First-principles data

When TiSnTe4 (P3m1) is calculated with rev-vdW-DF2, the unit cell volume (Z = 1) is 185.9 Å³.

When orthorhombic Pb₄SSeTe₂ (#25) is calculated with HSE06, the unit cell volume is 250.6 Å³ and the number of formula units Z is 1.

When orthorhombic MnKCl₃ (#62) is calculated with r2SCAN+rVV10, the unit cell volume (20 atoms) is 473.8 Å³ and the volume per atom is 23.69 Å³.

When rhombohedral Bi₃AsTe₆ (#160) is calculated with r2SCAN, the unit cell volume (hexagonal axes) is 1040 Å³ and the number of atoms in the cell is 30.

When CuSn2 (Fm-3m) is calculated with r2SCAN, the unit cell volume (12 atoms) is 265.5 Å³ and the volume per atom is 22.13 Å³.

We ran HSE06+D3 on GeSi4 (R3m) and found that its unit cell volume (hexagonal axes, 30 atoms) is 600.6 Å³.

We ran PBEsol on hexagonal AgNaS (#194) and found that its unit cell volume is 119.7 Å³ and its number of atoms in the cell is 6.

We ran PBE on cubic Al₂FeZr₃C (#227) and found that its unit cell volume (Z = 16) is 1796 Å³ and its volume per atom is 16.04 Å³.

When AuSbTe4 (P-3m1) is calculated with r2SCAN+D4, the unit cell volume (12 atoms) is 344.9 Å³.

We ran PBEsol on tetragonal Ga₂LuGe₂ (#139) and found that its unit cell volume (10 atoms) is 196.7 Å³ and its volume per atom is 19.67 Å³.

We ran r2SCAN+rVV10 on tetragonal CrLiKO₄ (#82) and found that its unit cell volume (14 atoms) is 238.6 Å³.

We ran MS0 on monoclinic RhTa (#11) and found that its unit cell volume is 62.11 Å³, its number of atoms in the cell is 4 and its volume per atom is 15.53 Å³.

We ran r2SCAN+U on monoclinic Pu₂YF₈ (#12) and found that its unit cell volume is 372.2 Å³ and its number of atoms in the cell is 22.

We ran optB88-vdW on In2GaAl3Sb6 (Cm) and found that its unit cell volume (Z = 2) is 779.2 Å³.

We ran r2SCAN on cubic Lu₂S₃ (#206) and found that its unit cell volume (80 atoms) is 1913 Å³.

When rhombohedral FeLaO₃ is calculated with PET-OMat-S (machine-learned potential), the unit cell volume (hexagonal axes, 30 atoms) is 375.3 Å³.